r²SCAN predicts that Nb3S in I-42m has a distance to the convex hull of 49 meV per atom, a crystal binding energy relative to isolated atoms of 6.13 eV per atom, a density of states at the Fermi energy of 0.50 per eV per atom, a Sommerfeld parameter γ from the bare DOS at EF of 4.68 mJ/(mol K²) and a ρ of 7.93 g/cm^3.
r²SCAN predicts that Al3Co2Nb in P4/mmm has a distance to the convex hull of 25 meV per atom, a crystal binding energy relative to isolated atoms of 4.92 eV per atom, a density of states at the Fermi energy of 0.30 per eV per atom, a Sommerfeld parameter γ from the bare DOS at EF of 4.26 mJ/(mol K²) and a ρ of 6.15 g/cm^3.
r²SCAN gives CaGe2O5 in Pbam a S_vib(50 K) of 4.0 J/(mol K), a S_vib(100 K) of 21.6 J/(mol K), a S_vib(200 K) of 72.8 J/(mol K), a S_vib(298 K) of 123.2 J/(mol K), a S_vib(600 K) of 239.2 J/(mol K) and a S_vib(1000 K) of 335.2 J/(mol K).
r²SCAN gives Ga4InNi in P2_1/m a distance to the convex hull of 99 meV per atom, a crystal binding energy relative to isolated atoms of 3.16 eV per atom, a density of states at the Fermi energy of 0.31 per eV per atom, a Sommerfeld parameter γ from the bare DOS at EF of 4.38 mJ/(mol K²) and a ρ of 7.35 g/cm^3.
r²SCAN predicts that Au2KO4 in I4_1/a has a S_vib(50 K) of 20.3 J/(mol K), a S_vib(100 K) of 57.4 J/(mol K), a S_vib(200 K) of 122.5 J/(mol K), a S_vib(298 K) of 173.6 J/(mol K), a S_vib(600 K) of 280.7 J/(mol K) and a S_vib(1000 K) of 366.1 J/(mol K).
r²SCAN gives RhRuSc2 in Fm-3m a distance to the convex hull of 0.0 meV per atom, a crystal binding energy relative to isolated atoms of 5.80 eV per atom, a density of states at the Fermi energy of 0.47 per eV per atom, a Sommerfeld parameter γ from the bare DOS at EF of 4.40 mJ/(mol K²) and a ρ of 7.46 g/cm^3.
a learned potential, harmonic, at constant volume, without any electrons' part, on a structure that the potential relaxed and DFT didn't gives Ag2S2SeSn in Cmc2_1 (element: Ag) a lattice specific heat Cv at 298 K (harmonic phonons, ML potential) of 139.8 J/(mol K).
PBEsol+DMFT gives HfZrMo4 in F-43m a γel of 7.926 mJ/(mol K²).
r²SCAN gives La6O8Se in R-3 a CV at 50 K of 81 J/(mol K), a CV at 100 K of 182 J/(mol K), a CV at 200 K of 288 J/(mol K), a CV at 298 K of 328 J/(mol K), a CV at 600 K of 362 J/(mol K) and a CV at 1000 K of 369 J/(mol K).
r²SCAN predicts that BaCuP2 in Cmcm has a distance to the convex hull of 102 meV per atom, a crystal binding energy relative to isolated atoms of 3.87 eV per atom, a density of states at the Fermi energy of 0.27 per eV per atom, a Sommerfeld parameter γ from the bare DOS at EF of 2.56 mJ/(mol K²) and a ρ of 5.33 g/cm^3.
r²SCAN gives CoTe6Ti3 in R-3 a distance to the convex hull of 51 meV per atom, a crystal binding energy relative to isolated atoms of 3.93 eV per atom, a density of states at the Fermi energy of 0.49 per eV per atom, a Sommerfeld parameter γ from the bare DOS at EF of 11.7 mJ/(mol K²), a ρ of 6.49 g/cm^3 and a formation enthalpy with spin-orbit coupling of -0.688 eV per atom.
r²SCAN gives GdInRh in P-62m a distance to the convex hull of 9 meV per atom, a crystal binding energy relative to isolated atoms of 4.75 eV per atom, a density of states at the Fermi energy of 0.61 per eV per atom, a Sommerfeld parameter γ from the bare DOS at EF of 4.32 mJ/(mol K²) and a ρ of 9.67 g/cm^3.
r²SCAN predicts that Cu4Ga3Mg2 in Cmce has a distance to the convex hull of 47 meV per atom, a crystal binding energy relative to isolated atoms of 3.22 eV per atom, a density of states at the Fermi energy of 0.33 per eV per atom, a Sommerfeld parameter γ from the bare DOS at EF of 7.02 mJ/(mol K²) and a ρ of 6.32 g/cm^3.
PBEsol+DMFT predicts that C6K2RuTi in Fm-3m (on the lattice of K2TiRuO6) has a γel of 10.15 mJ/(mol K²).
r²SCAN gives La2Si4Y3 in P2_1/c a distance to the convex hull of 0.0 meV per atom, a crystal binding energy relative to isolated atoms of 5.17 eV per atom, a density of states at the Fermi energy of 0.67 per eV per atom, a Sommerfeld parameter γ from the bare DOS at EF of 14.13 mJ/(mol K²) and a ρ of 4.84 g/cm^3.
r²SCAN predicts that BiGaIn5 in P4/mmm has a crystal binding energy relative to isolated atoms of 2.38 eV per atom, a density of states at the Fermi energy of 0.49 per eV per atom, a Sommerfeld parameter γ from the bare DOS at EF of 8.12 mJ/(mol K²), a ρ of 7.50 g/cm^3 and a formation enthalpy with spin-orbit coupling of 0.060 eV per atom.